- ScBiO₃ (space group Cc), biaxially strained by -1.5% in the (100) plane: DFT-PBEsol a 9.891 Å, cell length b 5.695 Å, c 9.858 Å, D_calc 7.594 g cm⁻³, avg. NN distance rNN 2.096 Å, shortest Bi–X distance (X in the first shell) 2.184 Å
- NbVS₄ (space group Pmma): DFT-HSE06 theoretical minimum vertical gap between the valence and conduction bands 0.95 eV
- Sc2B3C (space group Pmm2): DFT-r2SCAN G-modulus 220 GPa, modulus of elasticity 491 GPa, Poisson's ratio 0.12, D_calc 3.94 g cm⁻³, K 213 GPa, universal anisotropy factor AU 0.15
- antifluorite sodium polonide: r²SCAN+rVV10 Bader volume averaged over Na sites 11.5 Å^3, Bader volume averaged over Po sites 77.3 Å^3
- DyH3 (space group P-3c1), electrons: r²SCAN + SOC (remark: The undoped crystal's own electrons and holes change the coefficient by 10 μV/K or more up to 10¹⁹ per cm³ at 300 K, up to 10²⁰ at 600 K and up to 10²⁰ at 900 K, and the second set's often at heavier doping and lower temperature too. Those values, of which some even have their sign reversed, hang on the gap, and on giving electrons and holes the same relaxation time. r2SCAN can close a real gap. In the DFT code and without spin-orbit coupling, HSE06 gives these bands a gap of 0.22 eV) largest ratio of power factor to scattering time at 600 K with a thermopower of at least 100 μV/K in magnitude 6.5 ×10¹⁰ W/(m K² s), largest ratio of power factor to scattering time at 900 K with a thermopower of at least 100 μV/K in magnitude 12 ×10¹⁰ W/(m K² s)
- PbB2O3F2 (space group P31m), at 300 K: DFT-r2SCAN median heat-carrier MFP 47 nm, thermal-conductivity-weighted median phonon group velocity 2.7 km/s, median lifetime of heat-carrying phonons 18 ps
- GeV₃O₉ (space group Cc): r²SCAN+U elastic constant C46 1.4 GPa
- Lu₅Re₂C₇ (space group Cmmm): DFT-r2SCAN unscreened Drude plasma frequency ħω_p 2.89 eV, minimum Drude plasma frequency over polarization directions 1.21 eV, lowest plasmon energy 19.56 eV, solar absorptance of an opaque sample 56 %, visible light transmission (VLT) through a 10 nm film 32 %, spectral width of the indefinite-permittivity range 0.00 eV
- V2CuGa (space group P4/mmm): DFT-r2SCAN (remark: The state that began with all its spins parallel has lost its moments, and lies 128 meV per spin above this order in r2SCAN, which is far less than parallel spins do in the model. So its spins don't follow the model, and none of these values can be relied on) mean V spin moment together with the spin it induces in its surroundings 1.58 μ_B
- MnGe₂ (space group I4/mmm): DFT (LDA) mean atomic volume 13 A^3/atom
- scandium oxyfluoride (ScOF) (space group Fddd), neutral V(F) defect, 48-atom simulation cell: r²SCAN+D3(BJ)-ATM M_tot per cell 1 μ_B, maximum site-projected spin moment 0.120 μ_B
- Ti₅Fe₇ (space group P3̄m1): DFT-r2SCAN minimum Fe–Fe interatomic distance 2.38 Å, closest Ti–Fe contact distance 2.48 Å
- Ac₃ScP₂N₆ (space group P3̄m1): DFT-r2SCAN Pugh ratio (K/G) 1.73, speed of sound (longitudinal) 5.51 km/s, transverse elastic wave velocity vt 3.15 km/s, Debye sound velocity vD 3.50 km/s, Debye temperature (ΘD) 415 K, theoretical minimum κL 1.0 W m⁻¹ K⁻¹
- Cr₅O₁₂ (space group R3̄c): DFT-HSE06 mean atomic volume 15 A^3/atom
- Sc₂SnTe₄ (space group C2/m): vdW-DF3-opt2 D_calc 5.40 g cm⁻³, formation energy with respect to competing phases 46 meV per atom, electronic DOS g(EF) 0.05 per eV per atom
- Ba₄PdTaO₈ (space group Cmmm): r²SCAN shifted to the HSE06 gap theoretical energy difference ΔE (absorption onset minus band gap) 0.20 eV, direct absorption edge (α = 10 μm⁻¹) 2.56 eV, α_direct at λ = 589 nm 0.00 per μm, ideal PCE at 0.5 μm absorber thickness (direct transitions only) 10.3 %
- Ba₂SrTeO₆ (space group R3̄), temperature: 300: Boltzmann equation in the hybrid HSE06 HSE06 mean relative line width of the phonon modes at room temperature from the Peierls-Boltzmann equation 8.36 %
- Ba3Zn2 (space group P4/mmm): DFT-r2SCAN ħω_p 3.16 eV, root mean square (RMS) electron velocity on the Fermi surface 4.28 ×10⁵ m/s, bulk resistivity × electron mean free path 22.5 ×10⁻¹⁶ Ω m², smallest intraband plasma frequency 1.89 eV, maximum plasma frequency 3.63 eV, resistivity–mean free path product along the best axis 17.1 ×10⁻¹⁶ Ω m²
- Co2Ag2Ir3 (space group Cm), -0.8% biaxial strain in the (001) plane: DFT-PBEsol longest Ir bond length in the first coordination shell 3.167 Å, strain perpendicular to the (001) plane 0.875 %
- Rb3NpPu2Se6 (space group C2/m): r²SCAN+rVV10 spontaneous magnetization 0.43 T
- TiRhAg2 (space group I4/mmm): DFT-HSE06 electronic DOS in a window of about ±0.2 eV centered on the Fermi energy 0.324 states/eV per atom, average Fermi velocity 4.982 10⁵ m/s
- Sr₂Sb₂O₂Te₃ (space group C2/m): HSE06 + SOC intrinsic conductivity normalised by the scattering time τ along the axis of highest σ at 600 K 0.084 ×10¹⁸ per Ω m s, intrinsic conductivity normalised by the scattering time τ along the axis of highest σ at 900 K 0.87 ×10¹⁸ per Ω m s, relaxation-time-normalized conductivity at 900 K (undoped, second-highest principal value) 0.55 ×10¹⁸ per Ω m s
- Rb₂YScTe₄ (space group P2/m), Mn(Sc) defect: r²SCAN+rVV10 with HSE06 band edges number of unpaired spins in charge state +1 3, number of unpaired spins in charge state 0 4, number of unpaired spins in charge state -1 5
- K₂CdZr₃S₈ (space group R3m): r²SCAN+rVV10 shifted to the HSE06 gap theoretical energy difference ΔE (absorption onset minus band gap) 0.21 eV, direct absorption edge (α = 10 μm⁻¹) 2.28 eV, α_direct at λ = 589 nm 0.00 per μm, ideal PCE at 0.5 μm absorber thickness (direct transitions only) 16.2 %
- MgSiAsP (space group I2₁2₁2₁), temperature: 300, mass of: Mg, mass: 112.4: Boltzmann equation in r²SCAN, with Mg's mass set to 112.4 average lattice thermal conductivity at room temperature (BTE, r2SCAN) with the atomic mass of one element changed 10.75 W m⁻¹ K⁻¹, maximum directional κL at room temperature from the r2SCAN phonon Boltzmann transport equation with one element's mass modified 11.13 W m⁻¹ K⁻¹, r2SCAN BTE phonon thermal conductivity κph in the direction of poorest heat conduction at room temperature, with one element assigned a different mass 10.10 W m⁻¹ K⁻¹, lattice thermal conductivity anisotropy κ_max/κ_min at room temperature with one element's mass changed (BTE, r2SCAN) 1.10, mean phonon thermal conductivity of the isotopically pure crystal at room temperature from the Boltzmann transport equation in r2SCAN, with the mass of one element altered 11.34 W m⁻¹ K⁻¹, r²SCAN BTE mode-averaged phonon linewidth normalized by frequency at room temperature with mass substitution on one element 0.79 %
- LiPb₂MnO₆ (space group R3): DFT-r2SCAN per-atom electron population of the occupied Pb(6s) states 1.2, occupied Pb 6s band center relative to the Fermi level -7.30 eV, per-atom electron population of the occupied Pb(6p) states 0.9, occupied Pb 6p band center relative to the Fermi level -4.50 eV, per-atom electron population of the occupied Mn(3d) states 4.8, occupied Mn 3d band center relative to the Fermi level -3.98 eV
- ScZr₅C₆ (space group C2/m): DFT-r2SCAN closest Zr–C contact distance 2.34 Å, closest Sc–C contact distance 2.37 Å
- Cd₂GeSe₄ (space group I4̄): DFT-HSE06 theoretical direct band gap 1.927 eV
- Cs3NaSe (space group Pm-3m), neutral Cs vacancy, Cs-rich: r²SCAN+rVV10 E_f 1.9 eV
- Y₂HfN₃ (space group I4/mmm): MACE-MPA-0 (machine-learned potential) lowest ω_opt(Γ) (< 0 if imaginary) 121.7 cm^-1
- K₃RbBeP₂ (space group R3m): PET-OMat-S (machine-learned potential) Voigt–Reuss–Hill shear modulus 8.48 GPa, isotropic Young's modulus in the Voigt–Reuss–Hill (VRH) scheme 21.71 GPa, frequency of the highest optical mode at Γ in the computed cell 842.0 cm^-1, mixing enthalpy with respect to R3̄m Rb₄BeP₂ and R3̄m K₄BeP₂ 5.470 meV per atom, isotropic Poisson ratio (VRH) 0.281, polycrystalline longitudinal elastic wave velocity vl 3.801 km/s
- Y₁₁Mn₁₂C₁₈ (space group I4̄3m): DFT-r2SCAN net magnetization 0.1 μB per atom